Simulation summary

Compound	Symmetry	Functional	Remark	Result
tetragonal scheelite bismuth orthovanadate	-	MACE-MPA-0+D3(BJ) (machine-learned potential)	-	cell volume (Z = 4) 308.8 Å³
ScYN2	C2/m	GGA-PBE	-	cell volume (16 atoms) 210.9 Å³
PbHfS3	Cmcm, #63	r2SCAN+rVV10	-	cell volume 452.2 Å³; number of atoms in the cell 20
Dy2O3	Ia-3	PBE+D3	-	cell volume 1193 Å³; number of formula units Z 16; volume per atom 14.91 Å³
Y4Co4Ga	C2/m	SevenNet-0 (machine-learned potential)	-	cell volume (18 atoms) 346.4 Å³; volume per atom 19.25 Å³
Na4YSb3Se8	R-3m	r²SCAN	-	cell volume (hexagonal axes) 1239 Å³; number of formula units Z 3
Cs2AgVSe4	Fddd	r2SCAN+rVV10	-	cell volume 2093 Å³; number of atoms in the cell 64; volume per atom 32.70 Å³
Si4GeC3	P-43m, #215	PET-OMat-S (machine-learned potential)	-	cell volume 102.9 Å³; number of formula units Z 1; volume per atom 12.86 Å³
GeCu3	P63/mmc, #194	GGA-PBEsol	-	cell volume 97.79 Å³; number of formula units Z 2
chalcopyrite silver aluminium telluride	-	AM05	-	cell volume (Z = 4) 483.0 Å³
TiCuZnIn	Pmmm, #47	HSE	doubtful: it relaxed to a cell whose proportions differ from the given one's by over 8%	cell volume 65.02 Å³; number of formula units Z 1
LiAgSb2Se4	P21/m	r²SCAN	-	cell volume 422.1 Å³; number of formula units Z 2
SrMgCoH6	P4/nmm	r²SCAN	-	cell volume 163.4 Å³; number of formula units Z 2; volume per atom 9.080 Å³
Cs2NaInI6	Fm-3m, #225	r2SCAN+rVV10	-	cell volume (Z = 4) 1708 Å³; volume per atom 42.71 Å³
rock-salt LaN	Fm-3m	PET-OMAD-S (machine-learned potential)	-	cell volume (Z = 4) 147.8 Å³
Ti2NbPd8	C2/m, #12	PET-MAD-S 1.6 (machine-learned potential)	-	cell volume 335.0 Å³; number of formula units Z 2; volume per atom 15.23 Å³
MgSnN2	P3m1	BLYP	-	cell volume (Z = 1) 59.84 Å³
alpha-trizinc diphosphide	P42/nmc, #137	vdW-DF-cx	-	cell volume 726.4 Å³; number of atoms in the cell 40
Cs2LiIrBr6	P-3m1	PET-OMAD-S (machine-learned potential)	-	cell volume 306.3 Å³; number of formula units Z 1
L10 AuCu	P4/mmm	r²SCAN	-	cell volume 29.03 Å³; number of formula units Z 1; volume per atom 14.52 Å³
CaSr3Zn2	P4mm, #99	r²SCAN	-	cell volume 212.6 Å³; number of atoms in the cell 6
MgHgW2O8	P2, #3	GGA-PBEsol	-	cell volume 144.6 Å³; number of formula units Z 1
Ti14OsSb	Pm-3m	r²SCAN	-	cell volume (16 atoms) 276.6 Å³; volume per atom 17.29 Å³
luzonite-type InGa3P4	-	SCAN	-	cell volume (8 atoms) 173.3 Å³; volume per atom 21.66 Å³